Calculated properties

LaYGa2 (#123), Hg-on-Ga substitution (HgGa), 1 out of 16 by r2SCAN+SOC → average DOS within approximately ±0.4 eV of the Fermi level 0.541 states/eV per atom
Mo by HSE06 → average DOS within approximately ±0.4 eV of the Fermi level 0.441 states/eV per atom
Ti5P3 (#193) by HSE06 → average DOS within approximately ±0.4 eV of the Fermi level 0.606 states/eV per atom
SrAgCu (I-4m2) by HSE06 → average DOS within approximately ±0.4 eV of the Fermi level 0.362 states/eV per atom
Sc4BiSe2 (#11), neutral Bi-site vacancy (VBi), supercell of 28 atoms by r2SCAN → average DOS within approximately ±0.4 eV of the Fermi level 0.714 states/eV per atom
CrAu3 (P63/mmc), spins parallel by BLYP → average DOS within approximately ±0.4 eV of the Fermi level 0.522 states/eV per atom, electron spin polarization in an energy window around E_F 27.27 %, largest on-site spin moment 3.919 μ_B
FeCu12In3 (P4/mmm), +1.5% uniaxial strain along [100] by HSE06 (remark: doubtful: the run may have ended in a false, metastable or unconverged electronic or spin state) → average DOS within approximately ±0.4 eV of the Fermi level 0.257 states/eV per atom, electron spin polarization in an energy window around E_F -14.55 %, largest on-site spin moment 3.053 μ_B
MoVC (#122) by LDA → average DOS within approximately ±0.4 eV of the Fermi level 0.701 states/eV per atom
Sc4Au4CuAg3 (#107) by PBEsol → average DOS within approximately ±0.4 eV of the Fermi level 0.369 states/eV per atom, shear modulus (VRH average) 45.71 GPa, polycrystalline Young's modulus (Hill) 122.0 GPa, frequency of the highest optical mode at Γ in the computed cell 246.1 cm-1, mixing enthalpy with respect to P4/mmm ScAuAg and P4/mmm ScAuCu 7.949 meV per atom, Hill-averaged Poisson ratio 0.335
NiVO4 (#13) by WC → average DOS within approximately ±0.4 eV of the Fermi level 0.425 states/eV per atom, electron spin polarization in an energy window around E_F 40.18 %, largest on-site spin moment 0.710 μ_B
Nb2CuZn3 (P63/mmc) by PBEsol → average DOS within approximately ±0.4 eV of the Fermi level 0.842 states/eV per atom
4Hb-TaSe2 (#194), In-on-Ta substitution (InTa) (site 1 of 2), 1 out of 16 by HSE06+D3(BJ) (remark: doubtful: the cells may differ in a second way, such as a distortion that only some of them made, so their differences needn't come from the stated change) → average DOS within approximately ±0.4 eV of the Fermi level 0.361 states/eV per atom
Mg5Pt3 (#2), neutral Mg-site vacancy (VMg) (site 3 of 3), supercell of 32 atoms by HSE06 → average DOS within approximately ±0.4 eV of the Fermi level 0.281 states/eV per atom
Fe5Ni6Sn (C2/m) by r2SCAN+rVV10 → average DOS within approximately ±0.4 eV of the Fermi level 0.623 states/eV per atom, electron spin polarization in an energy window around E_F -51.85 %, largest on-site spin moment 3.004 μ_B
CaCuAs (#129) by LDA → average DOS within approximately ±0.4 eV of the Fermi level 0.137 states/eV per atom
BaMg8Al4 (#139) by r2SCAN-L → average DOS within approximately ±0.4 eV of the Fermi level 0.393 states/eV per atom